Computed values

ordered ZnTe0.2Se0.8 (I-4m2) / r2SCAN / electron mass (in the ab plane) 0.13 m_e / electron mass (along c) 0.13 m_e
Au3 Cl2 I1 Rb6 (C2/m) / r2SCAN+rVV10 / formation energy -1.10 eV/atom